Simulation summary

Ba12BeCa7Mo8O48Sr4 (space group Cm, monoclinic), temperature: 300 by self-consistent phonons (a learned potential corrected by r²SCAN, on DFT's structure as the potential relaxed it when warm) => static frequency of the softest supercell mode at room temperature from SCPH with an r2SCAN-corrected MLIP -36 1/cm, lowest static phonon frequency among unit-cell-doubling modes at room temperature from SCPH using an r²SCAN-corrected interatomic potential -28 1/cm, static ω(Γ) of the lowest optical branch at room temperature (SCPH, ML potential corrected to r2SCAN) -36 1/cm, static frequency of the lowest zone-center optical phonon, if polar, at room temperature (SCPH, r2SCAN-corrected potential) -36 1/cm, SCPH anharmonicity parameter σ at room temperature with quantum nuclear motion, using an interatomic potential corrected to the r2SCAN level 0.27, SCPH atomic volume at room temperature using an r2SCAN-corrected potential 14.63 Å³/atom